cubic SrF2 by PET-OMAD-S (machine-learned potential) => unit cell volume (Z = 4) 190.8 Å³, volume per atom 15.90 Å³
ZrSSe [P3m1] by LDA => volume of the conventional unit cell (3 atoms) 66.76 Å³